| crystal | symmetry | system | functional | result |
|---|---|---|---|---|
| tetragonal Mn4OF6 | P42/nmc, #137 | - | PBEsol+DMFT at 600 K | share of the density of states projected onto magnetic ions at the poorer edge of that gap 0.00 % |
| monoclinic Ag2In2SeS3 | C2, #5 | substitutional nitrogen on the sulfur site (N(S)), 2b (0, 0.25, 0.5) | r2SCAN+rVV10 with HSE06 band edges | transition level ε(0/−) measured from the VBM 0.57 eV; transition level ε(0/−) measured down from the CBM 0.77 eV |
| tetragonal ZrCu2Pb2 | I4/mmm, #139 | at the lattice parameters of ZrCu2Ge2 | r2SCAN | minimum optical phonon frequency ω_min at the Γ point (imaginary modes negative) -71.87 cm-1 |
| tetragonal NaBaNb2O6 | P4/mmm, #123 | - | MS-B86bl | electronic DOS in a window of about ±0.4 eV centered on the Fermi energy 0.179 states/eV per atom |
| Bi3Ga5O12 | Ia-3d | N on O's site, in the growth that favours it most | r2SCAN with HSE06 band edges | formation energy (charge 0, Fermi level at VBM) 3.38 eV; formation energy (charge -1, Fermi level at VBM) 4.45 eV |
| BiNi2TiO6 | C2/m | - | r2SCAN+U+rVV10 | crystal density 6.11 g cm⁻³; energy relative to the most stable decomposition products 306 meV/atom; Fermi-level density of states 0.05 per eV per atom |
| trigonal SrCePt2As2 | P-3m1, #164 | - | r2SCAN | calculated band gap 0.00 eV |
| rhombohedral SrAgAuZn | R3m, #160 | - | r2SCAN | n(Ag 4d) per atom summed over filled states 9.9; DOS-weighted average of E − E_F over occupied Ag 4d states -5.21 eV; n(Au 5d) per atom summed over filled states 9.8; DOS-weighted average of E − E_F over occupied Au 5d states -4.85 eV; n(Zn 3d) per atom summed over filled states 10; DOS-weighted average of E − E_F over occupied Zn 3d states -7.63 eV |